| Formula | Symmetry | Case | Theory | Remark | WF [eV] |
|---|---|---|---|---|---|
| Hf4GaN2 (0001) | P63/mmc | - | r2SCAN | - | 4.6 |
| NiPd2Zn3 (001) | P4/mmm | terminated by Zn over Ni | r2SCAN | - | 3.7 |
| ThMg2Bi2 (01-12) | P-3m1 | - | r2SCAN | - | 3.6 |
| Pm3Er (30-31) | P63/mmc | - | PBEsol | - | 3.1 |
| CuIrS2 | - | thin (11-20)-oriented layer, ~14 Å thick, indexed on the ordered crystal's axes, outermost Ir replaced by Ti | HSE06 | doubtful: this k-mesh is coarse for a metal | 4.3 |
| TiRe2 | I4/mmm | (110) surface | r2SCAN | - | 4.6 |
| Rh3Sn (111) | Pm-3m | - | r2SCAN | - | 4.7 |
| Pu2Pt2In (110) | P4/mbm | terminated by Pu over Pt | r2SCAN | - | 2.9 |
| NiIrSb6 | C2/m | (010) surface, no spin | r²SCAN+rVV10 | - | 4.8 |
| BaSbAs | P3m1 | (11-20) surface, 12.0 Å film | LDA | - | 3.4 |
| kravtsovite (PdAg2S) | - | (001) surface, terminated by Pd over Ag2S | r2SCAN | - | 4.2 |
| TiCuGaGe (011) | Pmmm | - | r2SCAN | - | 4.2 |
| MgY2Rh3 (10-10) | P-3m1 | 8.1 Å thick film | HSE06 | - | 3.3 |
| Y3ZrN4 (201) | Cmmm | terminated by Y3ZrN4 over Y3ZrN4 | r2SCAN | - | 1.8 |
| LiErGe (10-10) | P-62m | terminated by LiErGe over Li | r2SCAN | - | 2.9 |
| Y2Ni3RhGa4 (100) | P-4m2 | terminated by YNi2Ga2 over YNiRhGa2 | r2SCAN | - | 4.1 |
| YCo2B2 (103) | I4/mmm | terminated by Co over B | r2SCAN | - | 3.9 |
| MnSeTe | - | freestanding sheet, parallel bilayer, Se-on-Te stacking | r²SCAN+rVV10 | doubtful | 4.8 |
| NiAs-type NbS (10-10) | P63/mmc | 11.3 Å thick film | LDA | - | 4.4 |
| La2Au4Zn3Al (112) | P-4m2 | terminated by AuZn over La2Au2ZnAl | r2SCAN | - | 3.7 |
| Fe3Sn (111) | Pm-3m | - | r2SCAN | - | 4.5 |
| Sc3Pt2In3 | P-62m | (10-10) surface | r2SCAN | - | 4.0 |